Calculated properties

r2SCAN meta-GGA run on half-Heusler NiSbTi finished: magnetic moment per formula unit = 0.00 μB
DFT (PBEsol) run on Co5Ru (C2/m, No. 12) (remark: another spin order may be lower) finished: magnetic moment per formula unit = 7.73 μB
DFT-LDA run on Co2Cu6NiPt (Pm, No. 6) (remark: another spin order may be lower) finished: magnetic moment per formula unit = 2.98 μB
r2SCAN meta-GGA run on As4Co2Pd2Ti3 (Pm, No. 6) finished: magnetic moment per formula unit = 1.38 μB
r2SCAN meta-GGA run on Mo3W5 (P4/mmm, No. 123) finished: magnetic moment per formula unit = 0.00 μB
r2SCAN+rVV10 run on C6Cs2CuFeN6 (Fm-3m, No. 225) finished: magnetic moment per formula unit = 1.00 μB
r2SCAN+rVV10 run on Ba2C2F2O4 (C2/m, No. 12) finished: magnetic moment per formula unit = 0.00 μB
r2SCAN+rVV10 run on C14H14N2NiO5S2 (P-1, No. 2) finished: magnetic moment per formula unit = 0.00 μB